Computed values

Task: estimate the r2SCAN+U result for NaLi3Cr3F12 (Pnnn).
Answer: cell volume (38 atoms) 416.5 Å³

Q: What does DFT-PBEsol give for V4GaSnC2 (P-6m2, no. 187)?
A: The cell volume (Z = 1) is 98.52 Å³.

Task: estimate the PBEsol+U result for chalcopyrite CuGaSe2 (I-42d).
Answer: cell volume 344.3 Å³, number of formula units Z 4 and volume per atom 21.52 Å³

Q: What does PBEsol, at 300 K with vibrations, on the crystal relaxed again in that give for α-Zr (P63/mmc)?
A: The cell volume (2 atoms) is 45.18 Å³.

Q: What does r2SCAN+rVV10 give for Zr2CSe2 (P-3m1)?
A: The cell volume is 98.85 Å³ and the number of formula units Z is 1.

Task: estimate the MACE-MPA-0+D3(BJ) (machine-learned potential) result for AlPSSe3 (P1).
Answer: cell volume (Z = 1) 147.0 Å³ and volume per atom 24.51 Å³

Q: What does PET-OMAD-S (machine-learned potential) give for A15 Ti3Pt?
A: The cell volume is 123.5 Å³, the number of atoms in the cell is 8 and the volume per atom is 15.43 Å³.

Task: estimate the HISS result for LiHf2Cl6 (P-31m, no. 162).
Answer: cell volume 194.3 Å³ and number of atoms in the cell 9

Q: What does MS-PBEl give for SrLaAg2Si2 (P-3m1, no. 164)?
A: The cell volume (Z = 1) is 147.5 Å³ and the volume per atom is 24.58 Å³.

Q: What does DFT-PBEsol give for LaS2 (C2/m)?
A: The cell volume (Z = 4) is 298.2 Å³.

Q: What does DFT-r2SCAN give for ScAl3O6 (R3, no. 146)?
A: The cell volume (hexagonal axes) is 276.3 Å³ and the number of atoms in the cell is 30.

Task: estimate the vdW-DF3-opt2 result for alpha-CuInSe2.
Answer: cell volume 397.1 Å³ and number of atoms in the cell 16

Task: estimate the DFT (LDA) result for B2 HfRu (Pm-3m).
Answer: cell volume (Z = 1) 32.17 Å³

Task: estimate the optB86b-vdW result for LaThN2 (R-3m, no. 166).
Answer: cell volume (hexagonal axes, Z = 3) 212.6 Å³ and volume per atom 17.72 Å³

Q: What does DFT-r2SCAN give for Mo5Al2C2N (R-3m, no. 166)?
A: The cell volume (hexagonal axes) is 380.0 Å³ and the number of atoms in the cell is 30.

Q: What does DFT-PBE give for rock-salt InTe?
A: The cell volume is 248.5 Å³ and the number of formula units Z is 4.

Task: estimate the DFT-PBEsol result for Na2AlF5 (C2/m, no. 12) (remark: doubtful: it relaxed to a cell whose proportions differ from the given one's by over 8%).
Answer: cell volume (16 atoms) 197.3 Å³

Q: What does DFT-r2SCAN give for Y5Ir3 (P63/mcm, no. 193)?
A: The cell volume (16 atoms) is 373.9 Å³ and the volume per atom is 23.37 Å³.

Task: estimate the DFT-r2SCAN result for NiCu4 (I4/mmm, no. 139).
Answer: cell volume 111.9 Å³ and number of formula units Z 2

Task: estimate the DFT-r2SCAN result for Mg8PdPb4 (Pm-3m, no. 221).
Answer: cell volume (Z = 1) 319.5 Å³

Q: What does SevenNet-0 (machine-learned potential) give for CsNaOs4O12 (I-4m2, no. 119) (remark: doubtful)?
A: The cell volume is 534.5 Å³ and the number of formula units Z is 2.

Q: What does vdW-DF-cx give for SrPb5Te6 (C2/m, no. 12)?
A: The cell volume (Z = 2) is 835.1 Å³.

Q: What does MACE-MPA-0 (machine-learned potential) give for Cd2HfZrO6 (R3)?
A: The cell volume (hexagonal axes) is 398.3 Å³ and the number of atoms in the cell is 30.

Task: estimate the OFR2 result for Ti4CrMoNi2 (P4/mmm).
Answer: cell volume (8 atoms) 111.0 Å³

Task: estimate the r2SCAN+U+rVV10 result for K3CoO3Br (P63/m, no. 176).
Answer: cell volume (Z = 2) 327.4 Å³

Q: What does r2SCAN+rVV10 give for W2MoAl7Co (Cm, no. 8)?
A: The cell volume (22 atoms) is 316.0 Å³.

Q: What does DFT-r2SCAN give for Cu2ZrRuO6 (P21, no. 4)?
A: The cell volume is 223.0 Å³, the number of atoms in the cell is 20 and the volume per atom is 11.15 Å³.

Task: estimate the r2SCAN+U+rVV10 result for YVI5 (Cmcm, no. 63).
Answer: cell volume 1112 Å³ and number of atoms in the cell 28

Q: What does DFT-r2SCAN give for Ni2GeSi3 (P4/nmm, no. 129)?
A: The cell volume is 163.1 Å³ and the number of formula units Z is 2.

Q: What does DFT-r2SCAN give for CaHf2Ir3 (P4/mmm)?
A: The cell volume is 110.5 Å³ and the number of atoms in the cell is 6.

Task: estimate the MACE-MPA-0 (machine-learned potential) result for ScAl2InN4 (R-3m).
Answer: cell volume (hexagonal axes) 249.3 Å³, number of atoms in the cell 24 and volume per atom 10.39 Å³

Q: What does SevenNet-l3i5 (machine-learned potential) give for Ir2Ni6GeSi3 (Pm, no. 6)?
A: The cell volume is 146.8 Å³ and the number of atoms in the cell is 12.